Simulation summary

Ba2SrPd6Sn3 [C2/m, monoclinic] / optB88-vdW / electronic DOS in a window of about ±0.4 eV centered on the Fermi energy 0.557 states/eV per atom
CuTi2Se4 [Fd-3m] / DFT (r2SCAN) (remark: metallic, and in good metals electrons carry most of the heat) / B/G 2.60 / longitudinal sound velocity 4.79 km/s / S-wave velocity V_S 2.42 km/s / Debye velocity 2.71 km/s / Debye temperature (Θ_D) 293 K / minimum lattice thermal conductivity 0.71 W/(m·K)
Ba8PtAu2In [P2/m, monoclinic] / DFT (r2SCAN) / total spin magnetization with SOC 0.22 μB per formula unit
CoNi3Ga4Ge4 [I-42m, tetragonal], -3.6% strain along the [110] axis, no transverse cell relaxation / DFT (r2SCAN) / ⟨d_NN⟩ 2.421 Å / shortest center-to-vertex distance in the Ni coordination polyhedron 2.410 Å / longest Ni–neighbour distance in the first coordination sphere 2.762 Å
Hf2PtAu [P21/m] / DFT (r2SCAN) / bulk modulus B 173 GPa
YbHg3 [P63/mmc, hexagonal] / DFT (r2SCAN) / ε″ (interband, 0.5 eV) 127 / ε″ (interband, 0.75 eV) 79 / ε″ (interband, 1 eV) 40 / ε″ (interband, 1.25 eV) 23 / ε″ (interband, 1.5 eV) 15 / ε″ (interband, 2 eV) 17
Sr2YPd4Ge3 [P-4m2, tetragonal] / DFT (r2SCAN) / Pd–Ge nearest-neighbor distance 2.50 Å / Y–Pd nearest-neighbor distance 2.80 Å / Sr–Ge nearest-neighbor distance 3.33 Å
SrSO4 [P21/c, monoclinic], at 600 kelvin / DFT (r2SCAN) / median group velocity v_g of the heat carriers 2.6 km/s / κ-weighted median phonon relaxation time 1.3 ps
SrGa2Sb2O7 [R32] / DFT (r2SCAN) / m_h (∥ ab) 3.6 mₑ / hole eff. mass (c direction) 1.3 mₑ
Fr2RbInF6 [Fm-3m, cubic] / DFT (r2SCAN) / bulk modulus B 35 GPa
Ti2Sn [I4/mmm, tetragonal], lattice fixed to that of Hf2Sn / DFT (r2SCAN) / frequency of the lowest Γ-point optical mode (negative values denote imaginary frequencies) 135.9 cm-1
NaCuZrS3 [Cmcm, orthorhombic], magnesium substituting for copper (Mg_{Cu}) / DD-RSH-CAM (remark: further charges may be stable) / (0/1+) charge transition level above the VBM 1.73 eV / (0/1+) charge transition level below the CBM 0.01 eV
crystalline Be on amorphous HfO2 with 4.5 O/nm² between them / r2SCAN with HSE06 band edges (remark: a learned potential made the glass; doubtful) / Schottky barrier to the valence band 4.35 eV
berndtite (SnS2) [P-3m1, trigonal], hydrogen interstitial (H_{i}), under the most favorable growth conditions for the defect / r2SCAN+rVV10 with HSE06 band edges (remark: further charges may be stable) / ΔH_f (E_F = E_VBM + E_g/2) 0.64 eV
monoclinic HfO2 [P21/c, monoclinic], sulfur substituting for oxygen neighboring sulfur substituting for oxygen (S_{O}–S_{O}) / hybrid DFT (HSE06) (remark: a level of S_O–S_O may be missing) / complex binding energy for Fermi level in the middle of the gap (isolated defects minus complex) 0.50 eV / complex binding energy for Fermi level at the conduction band minimum (isolated defects minus complex) 0.46 eV / complex binding energy for neutral defects (isolated defects minus complex) 0.50 eV
Ca3Al3Sn2TaO14 [P321, trigonal] / DFT (r2SCAN) / ΔH_f -2.9 eV per atom
Cu2HfS3 [P21/m, monoclinic] / DFT (r2SCAN) / frequency of the strongest IR mode 167 cm-1 / I_IR of the strongest band 891 km/mol / total intensity of the IR-active modes 1845 km/mol / highest polar longitudinal optical phonon frequency 401 cm-1
ScTi2Rh3 [P4/mmm] / DFT (r2SCAN) / mean Bader basin volume V_Bader of Sc 10.6 Å^3 / mean Bader basin volume V_Bader of Ti 9.4 Å^3 / mean Bader basin volume V_Bader of Rh 21.1 Å^3
Zr2PdAuGa4 [Amm2, orthorhombic] / DFT (PBEsol) / average volume per atom 17 Å^3/atom
CaCuF4 [Cmc21, orthorhombic] / DFT (r2SCAN) / electron effective mass m* 19.00 mₑ
In4GaAs4N [I4/m, tetragonal] / DFT (PBEsol) / ΔH_f 0.1 eV per atom
BaRh2Si9 [C2/c, monoclinic] / DFT (r2SCAN) / electron DOS mass m_de 1.2 mₑ / CB effective density of states at room temperature 3.4e+19 cm⁻³ / CB1–CB2 separation 0.67 eV / effective mass of a hole (m*_h) 0.39 mₑ / hole DOS effective mass 0.89 mₑ / N_v at room temperature 2.1e+19 cm⁻³
(100)-oriented Pt5AgSi surface [P4/mmm, tetragonal], Pt2Ag termination above Pt3Si / DFT (r2SCAN) / work function φ 4.8 eV
La3Cr2N6 [I4/mmm, tetragonal] / DFT (r2SCAN) / V_zz at the Cr nucleus 2.20 ×10²¹ V/m² / EFG asymmetry parameter η at the Cr site 0.00 / Cr NQCC (absolute value) 8.00 MHz / highest Cr NQR frequency 4.00 MHz